Compound	Space group	System	Functional	Remark	ω_max(Γ) [1/cm]
Mn2N	P63/mmc	at 2 GPa	LDA	without LO-TO splitting	639
tetragonal Au5Os4	I4/mmm	-	PET-OMat-S (machine-learned potential)	without LO-TO splitting	229
Cs2PdI2Cl4	I4/mmm	-	r2SCAN+rVV10	without LO-TO splitting	335
orthorhombic BaS4Tb2	Pnma	-	r2SCAN+rVV10	without LO-TO splitting	330
BaYMnSe4	P-1	-	r2SCAN+rVV10	has imaginary modes; without LO-TO splitting	272
NiSn3(PO4)4	Pm	-	r2SCAN+U	has imaginary modes; without LO-TO splitting	1245
rhombohedral HfS6Sn2	R-3	at 2 GPa	HSE06+D3(BJ)	without LO-TO splitting	352
rhombohedral Al3BGaP5	R3m	+1% biaxial strain in the (0001) plane	PBEsol	without LO-TO splitting	718
hexagonal Ga4Ge2Sc3	P-62m	-	PBEsol	without LO-TO splitting	255
tetragonal BiGaHf2Pd2	P-4m2	-	PBEsol	without LO-TO splitting	193
D019 Fe3Ga	-	-0.8% uniaxial strain along [0001]	PET-OMat-S (machine-learned potential)	without LO-TO splitting	283
monoclinic Ag2MnNiO4	P2/m	-	r2SCAN+U	without LO-TO splitting	639
rhombohedral Ba3O9Sc4	R-3	-	r2SCAN	without LO-TO splitting	725
tetragonal Ag2RhZr	I4/mmm	-	r2SCAN	without LO-TO splitting	199
rhombohedral As2Bi3In7Sb2	R3m	-	PET-MAD-S 1.6 (machine-learned potential)	without LO-TO splitting	209
tetragonal F2FeO2Sr2	I4/mmm	-	r2SCAN	without LO-TO splitting	480